Computed values

When ordered AgGa₂.₅Al₂.₅ (C2/m, no. 12) is calculated with r2SCAN (remark: elastically unstable), the elastic constant C44 is -1.1 GPa, the elastic constant C55 is 24.9 GPa, the elastic constant C66 is -6.8 GPa, the elastic constant C15 is -19.3 GPa, the elastic constant C25 is -4.7 GPa and the elastic constant C35 is 2.1 GPa.